Formula, Space group, Case, Method, Remark, Result
rhombohedral AgBiSe2, R-3m, -, r2SCAN with spin–orbit coupling, "The undoped crystal's own electrons and holes change the coefficient by 10 μV/K or more up to 10¹⁸ per cm³ at 300 K, up to 10¹⁹ at 600 K and up to 10²⁰ at 900 K, and the second set's often at heavier doping and lower temperature too. Those values hang on the gap, and on giving electrons and holes the same relaxation time. r2SCAN usually makes a gap too narrow. HSE06 gives these bands a gap of 0.38 eV", "σ/τ (undoped, 300 K) 0.041 ×10¹⁸ per Ω m s; σ/τ (undoped, 600 K) 1.2 ×10¹⁸ per Ω m s; σ/τ (undoped, 900 K) 4.9 ×10¹⁸ per Ω m s"
orthorhombic Co2MnSc2, Immm, -, DFT-r2SCAN, -, DOS at the Fermi level 0.71 per eV per atom
CdSe (0001) with a Ru overlayer, -, -, DFT-r2SCAN, -, specific interface energy γ_i 1.49 J/m^2
ZrFeCo4, F-43m, -2.4% biaxial strain in the (001) plane, DFT-PBEsol, -, "density of states within about 0.2 eV of the Fermi energy 1.103 states/eV per atom; spin polarisation in the vicinity of the Fermi level -61.14 %; maximum local spin moment 2.732 μB; E_MCA (positive: easy axis, negative: easy plane) 0.053 meV/atom; K_MCA (> 0 for an easy axis) 0.706 MJ/m³; orbital magnetic moment of the most magnetic element 0.077 μB"
rhombohedral Lu4Ba3O9, R3, -, DFT-r2SCAN, -, "lowest zone-center optical phonon frequency (negative if imaginary) 33.88 cm^-1; average ε_∞ 4.011; n_avg (long-wavelength limit, mean over directions) 2.003; birefringence Δn (n_e − n_o) 0.036"
monoclinic Zr2Se3, C2/m, -, DFT-r2SCAN, -, optical absorption per unit volume of a small spherical particle in water between 400 and 700 nm 20 μm²/μm³; optical absorption per unit volume of a small spherical particle in water between 700 and 1350 nm 13 μm²/μm³
trigonal LiCsGeF6, P312, +1.5% (0001) biaxial strain, DFT-r2SCAN, -, lowest zone-center optical phonon frequency (negative if imaginary) 48.76 cm^-1
BiOSe, I4/mmm, -, DFT-r2SCAN, -, electron Fröhlich coupling constant 0.928; conduction-band polaron binding energy 28 meV; electron polaron effective mass 0.34 mₑ; mean polar LO phonon energy 30 meV
orthorhombic Fe2Rb3Se4, Pnma, -, r2SCAN+rVV10, -, closest Fe–Se contact distance 2.41 Å; closest Rb–Se contact distance 3.33 Å
orthorhombic SnGa2Te4, Cccm, -, r2SCAN+rVV10, -, electron effective mass m_e* along the c direction 0.17 mₑ; effective electron mass in the a direction 0.20 mₑ; electron m* (∥ b) 0.24 mₑ
Na (100)/HfGe2 (010), -, -, r2SCAN+rVV10, -, work of separation 1.32 J/m^2; shortest interfacial contact distance 2.89 Å; ΔΦ (Na relative to HfGe2) -2.63 eV
tetragonal Zn4CoHf5, P4/mmm, -, DFT-r2SCAN, -, "Drude plasma frequency 2.47 eV; v_F,rms 2.52 ×10⁵ m/s; λ × ρ_0 24.3 ×10⁻¹⁶ Ω m²; lowest free-carrier plasma energy 1.98 eV; highest plasma frequency ω_p in any direction 2.68 eV; resistivity–mean free path product along the best axis 21.0 ×10⁻¹⁶ Ω m²"